First-principles data

When MnV2O4F2 (P42/mnm) is calculated with r2SCAN+U, the unit cell volume is 191.5 Å³, the number of formula units Z is 2 and the volume per atom is 10.64 Å³.

When Ti2GeSi3 (Pmmn) is calculated with DFT (PBEsol), the unit cell volume is 172.2 Å³ and the number of atoms in the cell is 12.

We ran r2SCAN meta-GGA on NaRhS2 (P-3m1, trigonal) and found that its volume of the conventional unit cell (Z = 1) is 70.97 Å³ and its volume per atom is 17.74 Å³.

We ran SevenNet-0 (machine-learned potential) on Cs2PNO6 (Pm, monoclinic) and found that its cell volume is 234.4 Å³ and its number of formula units Z is 1.

We ran DFT (PBE) on ordered CdS0.5Se0.5 (Cm, monoclinic) and found that its cell volume V is 660.0 Å³ and its number of atoms in the cell is 24.

When Zr2NbAg (P4/mmm, tetragonal) is calculated with r2SCAN meta-GGA, the cell volume is 81.08 Å³, the number of atoms in the cell is 4 and the volume per atom is 20.27 Å³.

We ran r2SCAN meta-GGA on Pd6InSnB (F-43m, cubic) and found that its unit-cell volume is 548.6 Å³ and its number of atoms in the cell is 36.

When TiCu3Al (Cmcm, orthorhombic) is calculated with r2SCAN meta-GGA, the unit-cell volume is 259.6 Å³, the number of atoms in the cell is 20 and the volume per atom is 12.98 Å³.

We ran DFT (PBEsol) on Bi2S2Se (Immm) and found that its volume of the unit cell is 294.1 Å³ and its number of atoms in the cell is 10.

When Sr2MgIn2N4 (C2/m) is calculated with r2SCAN meta-GGA, the conventional cell volume is 586.1 Å³, the number of formula units Z is 4 and the volume per atom is 16.28 Å³.

When SrCu2Sb2 (P4/nmm) is calculated with DFT (PBE), the unit cell volume is 229.8 Å³, the number of formula units Z is 2 and the volume per atom is 22.98 Å³.

We ran r2SCAN+U on black dioptase (copper(II) metasilicate) (R-3, rhombohedral) and found that its cell volume (hexagonal axes) is 1405 Å³ and its number of formula units Z is 18.

When SrAg2GeS4 (I222, orthorhombic) is calculated with PET-OMat-S (machine-learned potential), the volume of the unit cell (Z = 2) is 371.5 Å³.

When Al4P3Bi (I-42m, tetragonal) is calculated with SOGGA11, the volume of the conventional unit cell (16 atoms) is 362.9 Å³.

When InAlO3 (R32, rhombohedral) is calculated with r2SCAN meta-GGA, the volume of the conventional unit cell (hexagonal axes) is 316.2 Å³ and the number of formula units Z is 6.

We ran r2SCAN+rVV10 on Cd2ZnSe3 (Cc, monoclinic) and found that its unit-cell volume (24 atoms) is 629.3 Å³ and its volume per atom is 26.22 Å³.

When CoTiO3 (R-3) is calculated with r2SCAN meta-GGA, the volume of the conventional unit cell (hexagonal axes) is 305.7 Å³ and the number of atoms in the cell is 30.

When Ga5NPAs3 (Imm2, orthorhombic) is calculated with MACE-MPA-0 (machine-learned potential), the unit-cell volume (20 atoms) is 406.3 Å³ and the volume per atom is 20.32 Å³.

We ran MS1 on NaCuGaBO4 (I-4, tetragonal) and found that its unit cell volume (16 atoms) is 162.3 Å³ and its volume per atom is 10.14 Å³.

We ran EAM (force field) on Ni3Pt3Al2 (Fmmm, orthorhombic) (remark: doubtful: it relaxed to a cell whose proportions differ from the given one's by over 8%) and found that its unit-cell volume (Z = 4) is 429.2 Å³.

We ran HSE06 hybrid DFT on Pb3ZnTaNbO9 (P3m1, trigonal) and found that its cell volume (Z = 1) is 202.5 Å³.

We ran DFT (PBE) on FeBeB4 (F-43m, cubic) and found that its unit cell volume (Z = 4) is 155.3 Å³.

We ran B1WC on ZnAlBS4 (I-4, tetragonal) and found that its cell volume V is 255.5 Å³ and its number of atoms in the cell is 14.

When purple plague (gold dialuminide) is calculated with PBE+D3, the unit cell volume (Z = 4) is 213.7 Å³.